{"formula": "huntite-type GdFe3(BO3)4", "xc": "DFT (r2SCAN)", "unit-cell volume (hexagonal axes) [Å³]": 601.8, "number of atoms in the cell": 60}
{"formula": "LaCoPb6", "sg": "No. 123", "xc": "PET-OMat-S (machine-learned potential)", "unit-cell volume (8 atoms) [Å³]": 241.9}
{"formula": "LaZnGa2Al4", "sg": "No. 123", "xc": "DFT (r2SCAN)", "unit-cell volume (8 atoms) [Å³]": 154.3}
{"formula": "YRh7", "sg": "No. 225", "xc": "DFT (r2SCAN)", "unit-cell volume (Z = 4) [Å³]": 473.0}
{"formula": "HfZr3Se8", "sg": "No. 166", "xc": "SevenNet-0 (machine-learned potential)", "unit-cell volume (hexagonal axes) [Å³]": 853.6, "number of atoms in the cell": 36}
{"formula": "Bi3AlTeCl4", "sg": "No. 166", "xc": "r2SCAN+rVV10", "unit-cell volume (hexagonal axes) [Å³]": 1800, "number of formula units Z": 6}
{"formula": "stannite Cu2ZnGeSe4", "sg": "No. 121", "xc": "B3PW91", "unit-cell volume [Å³]": 355.7, "number of atoms in the cell": 16}
{"formula": "ZrAu3", "sg": "No. 194", "xc": "DFT (r2SCAN)", "unit-cell volume [Å³]": 148.1, "number of atoms in the cell": 8}
{"formula": "BaSr2ZrAl2O9", "sg": "No. 164", "xc": "DFT (r2SCAN)", "unit-cell volume [Å³]": 184.5, "number of formula units Z": 1, "volume per atom [Å³]": 12.30}
{"formula": "DyTlSeTe", "sg": "No. 160", "xc": "MACE-MPA-0 (machine-learned potential)", "unit-cell volume (hexagonal axes, Z = 3) [Å³]": 390.5}
{"formula": "Ag2P", "sg": "No. 225", "xc": "HISS", "unit-cell volume [Å³]": 222.5, "number of atoms in the cell": 12}
{"formula": "CsBaP", "sg": "No. 216", "xc": "hybrid DFT (HSE06)", "unit-cell volume (Z = 4) [Å³]": 500.2}
{"formula": "Zr6NiGa2", "sg": "No. 189", "xc": "DFT (r2SCAN)", "unit-cell volume [Å³]": 179.4, "number of formula units Z": 1}
{"formula": "ZrSc2Ti3Sn3", "sg": "Amm2", "xc": "HISS", "remark": "doubtful: it relaxed to a cell whose proportions differ from the given one's by over 8%", "unit-cell volume [Å³]": 379.3, "number of atoms in the cell": 18, "volume per atom [Å³]": 21.07}
{"formula": "Ir7Ga", "sg": "No. 225", "xc": "GFN1-xTB (tight binding)", "unit-cell volume (Z = 4) [Å³]": 464.1, "volume per atom [Å³]": 14.50}
{"formula": "CdScPdNi", "sg": "No. 216", "xc": "DFT (PBEsol)", "unit-cell volume [Å³]": 254.0, "number of formula units Z": 4}
{"formula": "CeP5", "sg": "No. 11", "xc": "PET-OMat-S (machine-learned potential)", "unit-cell volume [Å³]": 235.6, "number of atoms in the cell": 12}
{"formula": "Zn3HgSeSTe2", "sg": "No. 156", "xc": "Stillinger-Weber (force field)", "unit-cell volume (8 atoms) [Å³]": 206.7, "volume per atom [Å³]": 25.83}
{"formula": "Cs2SrMgBr6", "sg": "No. 225", "xc": "hybrid DFT (HSE06)", "unit-cell volume (Z = 4) [Å³]": 1465}
{"formula": "BaSrCu2TeSeF2", "sg": "No. 129", "xc": "hybrid DFT (HSE06)", "unit-cell volume [Å³]": 333.6, "number of formula units Z": 2, "volume per atom [Å³]": 20.85}
{"formula": "LaSc2Zn", "sg": "No. 123", "xc": "MS-PBEl", "unit-cell volume [Å³]": 99.71, "number of formula units Z": 1}
{"formula": "Ta2GeC", "sg": "P63/mmc", "xc": "DFT (r2SCAN)", "unit-cell volume [Å³]": 113.1, "number of atoms in the cell": 8}
{"formula": "Zr2FeSi2", "sg": "No. 12", "xc": "hybrid DFT (HSE06)", "unit-cell volume [Å³]": 316.3, "number of formula units Z": 4}
{"formula": "Au", "sg": "No. 229", "xc": "EAM (force field)", "unit-cell volume [Å³]": 34.51, "number of atoms in the cell": 2}
{"formula": "In4O4TeSe", "sg": "No. 65", "xc": "DFT (PBEsol)", "unit-cell volume (20 atoms) [Å³]": 333.8, "volume per atom [Å³]": 16.69}
{"formula": "CaCu2Ge2", "sg": "I4/mmm", "xc": "TM", "unit-cell volume (10 atoms) [Å³]": 168.1, "volume per atom [Å³]": 16.81}
{"formula": "PtPdAgMg", "sg": "Pmmm", "xc": "DFT (r2SCAN)", "unit-cell volume [Å³]": 63.05, "number of formula units Z": 1, "volume per atom [Å³]": 15.76}
{"formula": "LiLaSi", "sg": "No. 194", "xc": "DFT (r2SCAN)", "unit-cell volume [Å³]": 140.2, "number of formula units Z": 2, "volume per atom [Å³]": 23.37}
{"formula": "cubic HgF2", "xc": "PET-OMAD-S (machine-learned potential)", "unit-cell volume (12 atoms) [Å³]": 169.5}
{"formula": "FeNiBr4", "sg": "No. 12", "xc": "rev-vdW-DF2", "unit-cell volume (12 atoms) [Å³]": 286.9}
{"formula": "Si3GeCl8", "sg": "Pm", "xc": "DFT (LDA)", "unit-cell volume (12 atoms) [Å³]": 302.9}
{"formula": "LaLuAl2O6", "sg": "No. 164", "xc": "MACE-MPA-0 (machine-learned potential)", "unit-cell volume [Å³]": 124.8, "number of formula units Z": 1, "volume per atom [Å³]": 12.48}